Computed values

We ran r²SCAN+rVV10 on orthorhombic Y5Hg2Te2 (yttrium mercury telluride) (Cmce, no. 64) and found that its min. plasma freq. over all directions is 1.12 eV, its largest plasma energy ħω_p along any direction is 1.17 eV, its unscreened plasma frequency along a is 1.17 eV, its intraband plasma frequency for b-axis polarisation is 1.12 eV, its intraband plasma frequency for c-axis polarisation is 1.15 eV and its root-mean-square Fermi speed ⟨v_F²⟩^(1/2) is 1.87 10⁵ m/s.